formula  space group  case  functional  result  expt.
zinc-blende magnesium selenide (MgSe)  -  -  PBEsol  orientation-averaged linear thermal expansion coefficient αL(300 K) 4.771 10⁻⁶/K; mean Gruneisen parameter ⟨γ⟩ (300 K) 0.472; heat capacity at room temperature under constant pressure 46.06 J/(mol K); third-law entropy at 298.15 K 66.20 J/(mol K)  MgSe (phase not stated): standard entropy = 62.8 J/(mol K) (298 K); MgSe (rock salt, Fm-3m): heat capacity = 47.98 J/(mol K) (298 K)
MgSnSe2  R-3m  -  PBEsol  third-law entropy at 298.15 K 163.72 J/(mol K)  -
tetragonal Ir4Ru5  I4/mmm  -  PBEsol+DMFT  electronic specific heat coefficient 21.330 mJ/(mol K²)  -
orthorhombic Cu2PtNi  Pmmm  cell parameters taken from Ru2PtNi  PBEsol+DMFT  electronic specific heat coefficient 15.632 mJ/(mol K²)  -
rhombohedral Nb3Cr8Al  R3m  -  r2SCAN  energy above the ground-state hull 195 meV/atom; cohesive energy (E_coh) 4.12 eV/atom; electronic DOS g(EF) 0.55 per eV per atom; Sommerfeld parameter γ from the bare DOS at EF 15.6 mJ/(mol K²); ρ 7.42 g/cm^3  -
tetragonal La5AgAu4  P4/mmm  -  r2SCAN  energy above the ground-state hull 51 meV/atom; cohesive energy (E_coh) 4.35 eV/atom; electronic DOS g(EF) 0.78 per eV per atom; Sommerfeld parameter γ from the bare DOS at EF 18.3 mJ/(mol K²); ρ 9.76 g/cm^3; DFT+SOC formation energy -0.739 eV/atom  -
Ba7PSe5  Cmcm  -  r2SCAN+rVV10  energy above the ground-state hull 47 meV/atom; cohesive energy (E_coh) 4.55 eV/atom; electronic DOS g(EF) 0.40 per eV per atom; Sommerfeld parameter γ from the bare DOS at EF 12.2 mJ/(mol K²); ρ 4.81 g/cm^3  -
cubic Hf6Sn2C  Fm-3m  -  r2SCAN  energy above the ground-state hull 93 meV/atom; cohesive energy (E_coh) 6.25 eV/atom; electronic DOS g(EF) 0.11 per eV per atom; Sommerfeld parameter γ from the bare DOS at EF 2.34 mJ/(mol K²); ρ 12.39 g/cm^3; DFT+SOC formation energy -0.437 eV/atom  -
orthorhombic Sc3PtO  Cmcm  -  r2SCAN  energy above the ground-state hull 55 meV/atom; cohesive energy (E_coh) 6.01 eV/atom; electronic DOS g(EF) 0.73 per eV per atom; Sommerfeld parameter γ from the bare DOS at EF 8.65 mJ/(mol K²); ρ 6.97 g/cm^3; DFT+SOC formation energy -1.892 eV/atom  -
Zr6VCrMn8  I4/mmm  -  PBEsol+DMFT  electronic specific heat coefficient 51.15 mJ/(mol K²)  -
HfPd4Au3  I4/mmm  -  r2SCAN  energy above the ground-state hull 35 meV/atom; cohesive energy (E_coh) 4.61 eV/atom; electronic DOS g(EF) 0.46 per eV per atom; Sommerfeld parameter γ from the bare DOS at EF 8.64 mJ/(mol K²); ρ 15.13 g/cm^3; DFT+SOC formation energy -0.484 eV/atom  -
tetragonal Na2RhP2  P4/mbm  -  r2SCAN  energy above the ground-state hull 0.0 meV/atom; cohesive energy (E_coh) 3.57 eV/atom; electronic DOS g(EF) 0.22 per eV per atom; Sommerfeld parameter γ from the bare DOS at EF 2.65 mJ/(mol K²); ρ 4.11 g/cm^3  -
orthorhombic BiSc3Te2  Immm  -  r2SCAN, quasi-harmonic to first order, at constant pressure, with the electrons' part, if any  r2SCAN isobaric heat capacity at room temperature 150.6 J/(mol K)  -
trigonal Ti2TaS6  P-31m  at: M  r2SCAN+rVV10, harmonic  ratio of upper to lower edge energy of the lowest-energy phonon gap with the r2SCAN meta-GGA (taken as 1 if gapless) 1; phonon zero-point energy computed with the r2SCAN functional 43.8 meV/atom; phonon entropy at 298 K calculated with r2SCAN 238.5 J/(mol K); lowest phonon frequency at the M point (r2SCAN, negative if imaginary) 51 cm^-1  -
monoclinic La2MgZrO6  P2_1/c  -  r2SCAN  vibrational entropy S_vib at T = 50 K 15 J/(mol K); vibrational entropy S_vib at T = 100 K 56 J/(mol K); vibrational entropy S_vib at T = 200 K 143 J/(mol K); vibrational entropy S_vib at T = 298 K 217 J/(mol K); vibrational entropy S_vib at T = 600 K 372 J/(mol K); vibrational entropy S_vib at T = 1000 K 495 J/(mol K)  -
tetragonal Nb2Si2BiSb  P4mm  -  PBEsol+DMFT  electronic specific heat coefficient 3.666 mJ/(mol K²)  -
tetragonal Cr2Pd9Au  P4/mmm  -  r2SCAN  energy above the ground-state hull 1 meV/atom; cohesive energy (E_coh) 4.07 eV/atom; electronic DOS g(EF) 1.40 per eV per atom; Sommerfeld parameter γ from the bare DOS at EF 39.7 mJ/(mol K²); ρ 11.61 g/cm^3; DFT+SOC formation energy -0.130 eV/atom  -
tetragonal Co3Pt  I4/mmm  uniaxial strain ε = -4.5% along [001]  PBEsol+DMFT  electronic specific heat coefficient 59.84 mJ/(mol K²)  -
Na6ZnF12  R-3  -  r2SCAN  energy above the ground-state hull 29 meV/atom; cohesive energy (E_coh) 3.24 eV/atom; electronic DOS g(EF) 0.26 per eV per atom; Sommerfeld parameter γ from the bare DOS at EF 11.8 mJ/(mol K²); ρ 2.87 g/cm^3  -
rhombohedral CuNiSeS  R3m  -  r2SCAN  energy above the ground-state hull 65 meV/atom; cohesive energy (E_coh) 3.79 eV/atom; electronic DOS g(EF) 0.69 per eV per atom; Sommerfeld parameter γ from the bare DOS at EF 6.48 mJ/(mol K²); ρ 5.33 g/cm^3  -
monoclinic Ca6As2PS  P2_1/c  -  r2SCAN+rVV10  energy above the ground-state hull 110 meV/atom; cohesive energy (E_coh) 4.04 eV/atom; electronic DOS g(EF) 0.16 per eV per atom; Sommerfeld parameter γ from the bare DOS at EF 3.8 mJ/(mol K²); ρ 2.76 g/cm^3  -
monoclinic ZrCrZn11  C2/m  -  r2SCAN  energy above the ground-state hull 57 meV/atom; cohesive energy (E_coh) 2.06 eV/atom; electronic DOS g(EF) 0.26 per eV per atom; Sommerfeld parameter γ from the bare DOS at EF 7.8 mJ/(mol K²); ρ 7.44 g/cm^3  -
triclinic AgSbP2S6  P-1  -  r2SCAN+rVV10  vibrational entropy S_vib at T = 50 K 47 J/(mol K); vibrational entropy S_vib at T = 100 K 115 J/(mol K); vibrational entropy S_vib at T = 200 K 226 J/(mol K); vibrational entropy S_vib at T = 298 K 307 J/(mol K); vibrational entropy S_vib at T = 600 K 468 J/(mol K); vibrational entropy S_vib at T = 1000 K 592 J/(mol K)  -
cubic MnIr7  Fm-3m  -  r2SCAN  energy above the ground-state hull 0.0 meV/atom; cohesive energy (E_coh) 6.78 eV/atom; electronic DOS g(EF) 0.73 per eV per atom; Sommerfeld parameter γ from the bare DOS at EF 13.76 mJ/(mol K²); ρ 20.61 g/cm^3; DFT+SOC formation energy -0.152 eV/atom  -
monoclinic AgZrSi2O7  C2  -  r2SCAN  vibrational entropy S_vib at T = 50 K 19 J/(mol K); vibrational entropy S_vib at T = 100 K 56 J/(mol K); vibrational entropy S_vib at T = 200 K 135 J/(mol K); vibrational entropy S_vib at T = 298 K 202 J/(mol K); vibrational entropy S_vib at T = 600 K 355 J/(mol K); vibrational entropy S_vib at T = 1000 K 485 J/(mol K)  -
ullmannite-type IrSbSe  P2_13  -  r2SCAN  wavenumber of the lowest-lying optical phonon at the Brillouin zone centre (negative if imaginary) 103.6 cm^-1; orientation-averaged linear thermal expansion coefficient αL(300 K) 6.674 10⁻⁶/K; mean Gruneisen parameter ⟨γ⟩ (300 K) 1.486; heat capacity at room temperature under constant pressure 71.01 J/(mol K); third-law entropy at 298.15 K 95.28 J/(mol K)  -
phosgenite-type lead bromocarbonate (Pb2(CO3)Br2)  -  -  r2SCAN  CV,m at 50 K 82.4 J/(mol K); CV,m at 100 K 120.0 J/(mol K); CV,m at 200 K 144.0 J/(mol K); CV,m at 298 K 156.8 J/(mol K); CV,m at 600 K 179.2 J/(mol K); CV,m at 1000 K 190.4 J/(mol K)  -
A-type Pr2O3  P-3m1  -  r2SCAN  vibrational entropy S_vib at T = 50 K 10.5 J/(mol K); vibrational entropy S_vib at T = 100 K 35.5 J/(mol K); vibrational entropy S_vib at T = 200 K 84.5 J/(mol K); vibrational entropy S_vib at T = 298 K 123.5 J/(mol K); vibrational entropy S_vib at T = 600 K 202.5 J/(mol K); vibrational entropy S_vib at T = 1000 K 264.5 J/(mol K)  standard entropy = 37.9 cal/(mol K) (La2O3 type, 298 K)
orthorhombic CdAl2S4 (cadmium thioaluminate)  Imma  -  r2SCAN, quasi-harmonic to first order, at constant pressure, with the electrons' part, if any  r2SCAN isobaric heat capacity at room temperature 151.2 J/(mol K)  -
LiMgPdSn  F-43m  -  r2SCAN  energy above the ground-state hull 0.0 meV/atom; cohesive energy (E_coh) 3.26 eV/atom; electronic DOS g(EF) 0.26 per eV per atom; Sommerfeld parameter γ from the bare DOS at EF 2.44 mJ/(mol K²); ρ 6.32 g/cm^3; DFT+SOC formation energy -0.594 eV/atom  -
tetragonal Sc2RuNi  P4/mmm  -  PBEsol  third-law entropy at 298.15 K 122.56 J/(mol K)  -
orthorhombic BaSi6N8  Imm2  -  r2SCAN  vibrational entropy S_vib at T = 50 K 10 J/(mol K); vibrational entropy S_vib at T = 100 K 38 J/(mol K); vibrational entropy S_vib at T = 200 K 110 J/(mol K); vibrational entropy S_vib at T = 298 K 183 J/(mol K); vibrational entropy S_vib at T = 600 K 372 J/(mol K); vibrational entropy S_vib at T = 1000 K 543 J/(mol K)  -